Computed values

TaNiS<sub>5</sub> in Cmcm, at 600 K; r2SCAN+rVV10 (remark: metallic, and in good metals electrons carry most of the heat; the lattice part leaves out scattering by electrons, so may be too high); lattice contribution to the thermal conductivity parallel to a 11 W m⁻¹ K⁻¹; phonon thermal conductivity along b 1.3 W m⁻¹ K⁻¹; phonon thermal conductivity parallel to c 5.3 W m⁻¹ K⁻¹
AgVO3 in R-3; r²SCAN; E above hull 24 meV per atom; E<sub>coh</sub> 5.04 eV/atom; crystallographic density D<sub>x</sub> 5.79 g/cm3 [expt.: AgVO3 (orthorhombic): density = 5200 kg/m³, or 5.2 g/cm³]
PrYAl<sub>6</sub> in P-6m2; r²SCAN; crystallographic density D<sub>x</sub> 3.95 g/cm3; energy relative to competing phases 8 meV per atom; total density of states (TDOS) at E<sub>F</sub> 0.32 per eV per atom
Fe4Co in Fmmm; r²SCAN; Drude plasma energy ħΩ_p 6.42 eV; root-mean-square Fermi velocity 6.22 ×10⁵ m/s; λ × ρ<sub>0</sub> 9.27 ×10⁻¹⁶ Ω m²; smallest principal plasma frequency 6.27 eV; highest plasma frequency ω<sub>p</sub> in any direction 6.61 eV; resistivity × MFP along the best axis 8.04 ×10⁻¹⁶ Ω m²
Hf2Zn in I4/mmm; PBEsol+SOC; temperature coefficient of resistance (TCR) at 300 K 0.35 % per K; resistivity ρ at T = 77 K 6.2 μΩ·cm; lowest 8 nm nanowire resistivity among the three axes at 300 K 39 μΩ·cm; current-weighted average electron MFP ⟨ℓ⟩ at 300 K 4.1 nm; Drude relaxation time at 300 K 8.5 fs; carrier thermal conductivity at 300 K according to the Wiedemann–Franz law 22 W m⁻¹ K⁻¹
double perovskite Sr<sub>2</sub>ZnUO<sub>6</sub>; r2SCAN shifted to the HSE06 gap; direct absorption edge (α = 1 μm⁻¹) 4.60 eV; theoretical offset of the absorption onset above the band gap 0.94 eV; direct absorption edge (α = 10 μm⁻¹) 4.91 eV; coefficient of direct absorption for 589 nm light 0.00 per μm; limiting efficiency of a 0.5-micrometre-thick solar cell based on the direct absorption spectrum 0.1 %
CsRa2Cr2F11 in I4/mmm; HSE; theoretical bandgap energy 5.9 eV
CaAlAsO in P63mc; r²SCAN; total (electronic + ionic) dielectric constant 12